{"formula": "CsCe2CuTe4", "sg": "Cmcm", "xc": "r2SCAN+rVV10", "cell volume per atom [Å³ per atom]": 35.3}